DFT results

According to r2SCAN+rVV10, C₅H₄AgN₂O₆Re (P2₁/c) has a nearest neighbours (O–H) of 1.01 Å, a nearest neighbours (C–H) of 1.08 Å, a nearest neighbours (C–O) of 1.22 Å, a nearest neighbours (C–N) of 1.33 Å, a nearest neighbours (Re–O) of 1.72 Å and a nearest neighbours (Ag–N) of 2.23 Å. At the r2SCAN+D3(BJ) level, GaAlTeSSe (P1) shows a hole mass (harmonic mean over directions) of 0.804 m_e. At the DFT (PBEsol) level, Y$_{2}$CoSn$_{3}$ (Cm) shows a lowest optical phonon at the zone centre (negative if imaginary) of 71.65 cm⁻¹, an electron-phonon coupling constant λ of 0.443 and an electrons' mean free path at 300 K of 3.395 nm. According to r2SCAN meta-GGA, PuRuSb (P-62m) has an electrons per atom (filled shells, Pu 6d) of 2.5, an electrons per atom (filled shells, Pu 5f) of 5.3, a band centre from the Fermi level (filled shells, Pu 5f) of -1.28 eV, an electrons per atom (filled shells, Ru 4d) of 7.4, a band centre from the Fermi level (filled shells, Ru 4d) of -2.17 eV and an electrons per atom (filled shells, Sb 5s) of 1.3. At the r2SCAN meta-GGA level, Na$_{2}$ScSbTe$_{4}$ (P2/m) shows a volume of 30.5 Å³ per atom. According to PBE0, an oxygen–zirconium divacancy in baddeleyite (zirconium oxide) has a transition level above valence band (-2/-3) of 5.35 eV. According to r2SCAN+U+rVV10, MnSn2(BO3)2 (C2/m) has an elastic constant (C46) of 3.9 GPa. According to r2SCAN with spin–orbit coupling, electrons in ScInSe2 (R3m) (remark: The undoped crystal's own electrons and holes change the coefficient by 10 μV/K or more up to 10¹⁹ per cm³ at 300 K, up to 10²⁰ at 600 K and up to 10²⁰ at 900 K, and the second set's often at heavier doping and lower temperature too. Those values hang on the gap, and on giving electrons and holes the same relaxation time. r2SCAN usually makes a gap too narrow. HSE06 gives these bands a gap of 0.36 eV) has a Seebeck coefficient at 300 K (doping 1e+18 per cm³) of -46 μV/K, a Seebeck coefficient at 300 K (doping 1e+19 per cm³) of -230 μV/K, a Seebeck coefficient at 300 K (doping 1e+20 per cm³) of -140 μV/K and a Seebeck coefficient at 300 K (doping 1e+21 per cm³) of -43 μV/K. At the r2SCAN meta-GGA level, BaSc$_{4}$Zn$_{5}$ (P4/mmm) shows a mean Bader charge (Ba) of 0.90 e, a mean Bader charge (Sc) of 1.44 e and a mean Bader charge (Zn) of -1.34 e. According to r2SCAN meta-GGA, ZrP$_{2}$S$_{6}$ (P4$_{2}$/m) has a mean phonon frequency (Zr) of 156 cm-1, a mean phonon frequency (P) of 411 cm-1 and a mean phonon frequency (S) of 246 cm-1. At the HSE06 hybrid DFT level, WAl$_{5}$ (R32) shows a density of states within about 0.2 eV of the Fermi level of 0.256 states/eV per atom. At the GFN1-xTB (tight binding) level, B$_{5}$P$_{3}$As$_{2}$ (C2) shows a lowest optical phonon at the zone centre (negative if imaginary) of 213.4 cm⁻¹. At the r2SCAN+rVV10 level, SrCuAgSb$_{2}$ (I-4m2) shows a unscreened plasma energy of free electrons of 3.40 eV, a lowest plasmon of 12.78 eV, a sunlight absorbed by an opaque piece of 53 %, a width of hyperbolic range of 0.00 eV and a mean interband ε2 from 800 to 2500 nm of 18. According to r2SCAN meta-GGA, MnAl2VSe5 (P3m1) has a theoretical band gap of 0.89 eV. At the r2SCAN meta-GGA level, Hf$_{6}$Al$_{7}$ (R-3m) (remark: metallic, and in good metals electrons carry most of the heat) shows a bulk over shear modulus of 1.28, a longitudinal sound speed of 5.36 km/s, a transverse sound speed of 3.31 km/s, a mean sound speed of 3.65 km/s, a Debye temperature of 414 K and a minimum lattice thermal conductivity of 0.97 W/(m K). According to r2SCAN+U, InCrO$_{3}$ (R-3) has an other spins edge below the valence band top of 1.48 eV and an other spins edge above the conduction band bottom of 0.13 eV. According to r2SCAN meta-GGA, TiNb$_{2}$Sb (Ama2) has a shear modulus of 49.6 GPa, a Young's modulus of 135 GPa, a Poisson ratio of 0.36, a density of 8.13 g/cm³, a hydrostatic bulk modulus of 161 GPa and a universal anisotropy index of 0.54. According to r2SCAN+rVV10, C$_{9}$H$_{8}$N$_{2}$O$_{6}$ (P-1) has a bulk modulus of 17 GPa. According to HSE06 with spin–orbit coupling, positive charge carriers (holes) in titanium triselenide (P2$_{1}$/m) has a highest power factor over relaxation time (300 K) of 5.6 ×10¹⁰ W/(m K² s), a highest power factor over relaxation time (600 K) of 17 ×10¹⁰ W/(m K² s) and a highest power factor over relaxation time (900 K) of 31 ×10¹⁰ W/(m K² s). According to r2SCAN meta-GGA, Sc4Zr3O12 (P-1) has a vibrational free energy (50 K) of 68 meV/atom, a vibrational free energy (100 K) of 67 meV/atom, a vibrational free energy (200 K) of 60 meV/atom, a vibrational free energy (298 K) of 45 meV/atom, a vibrational free energy (600 K) of -35 meV/atom and a vibrational free energy (1000 K) of -197 meV/atom. At the r2SCAN meta-GGA level, Ba$_{2}$Ir$_{2}$ZnSn$_{3}$ (Cm) shows an electrons per atom (filled shells, Ba 5p) of 6.0, a band centre from the Fermi level (filled shells, Ba 5p) of -13.91 eV, an electrons per atom (filled shells, Ir 5d) of 8.4, a band centre from the Fermi level (filled shells, Ir 5d) of -2.36 eV, an electrons per atom (filled shells, Zn 3d) of 10 and a band centre from the Fermi level (filled shells, Zn 3d) of -7.26 eV. At the BSE on r2SCAN level, α-tetrafluoromethane (C2/c) shows a linear dichroism of the F K edge of 7.42 Mb and a depth of the F K edge's first peak under the conduction band by the Bethe-Salpeter equation of 5.8 eV. According to r2SCAN+rVV10, MnIrTe$_{4}$ (P2/m) has a mean Bader charge (Mn) of 0.82 e, a mean Bader charge (Ir) of -0.36 e and a mean Bader charge (Te) of -0.11 e. According to HSE06 with spin–orbit coupling, the junction between zinc oxide and MgZnO (Mg content 12.5%), (10−10) orientation, at the in-plane lattice constant of GaN (remark: this method failed a lab check: barrier for holes) has a hole barrier from the first layer into the second of 0.101 eV. At the r2SCAN meta-GGA level, Sr$_{2}$Bi$_{2}$O$_{7}$(011) (Imma) (remark: may be polar) shows a surface energy of 1.13 J/m². According to r2SCAN meta-GGA, V$_{2}$TaNbO$_{8}$ (Immm) has a formation energy of -2.83 eV per atom. According to r2SCAN meta-GGA, Nb$_{2}$Fe$_{3}$Pt (P6$_{3}$/mmc) has a mean Bader charge (Nb) of 0.97 e, a mean Bader charge (Fe) of -0.09 e and a mean Bader charge (Pt) of -1.68 e. At the r2SCAN meta-GGA level, MoNi$_{14}$Al (P4/mmm) shows an energy above hull of 31 meV/atom, a cohesive energy of 4.74 eV/atom and a density of 9.00 g/cm³. At the DFT (PBEsol) level, Ag$_{2}$GaBO$_{4}$ (I-4) (under biaxial strain of +0.75% in the (001) plane) shows a theoretical band gap of 0.34 eV. At the r2SCAN+U level, NaTi$_{2}$(P$_{2}$O$_{7}$)$_{2}$ (P1) shows an electron density of states mass of 10 m_e, an effective density of conduction states at 300 K of 8.5e+20 per cm³, a distance to the next conduction band of its spin of 0.01 eV, a distance to the conduction bottom of the other spin of 0.00 eV, a hole mass of 23 m_e and a hole density of states mass of 8.7 m_e. At the r2SCAN meta-GGA level, Sn4GeS5 (I4) shows a nearest neighbours (Ge–S) of 2.46 Å and a nearest neighbours (Sn–S) of 2.70 Å. According to r2SCAN meta-GGA, Zn$_{5}$In (C2/m) has a states at the Fermi level of 0.26 per eV per atom.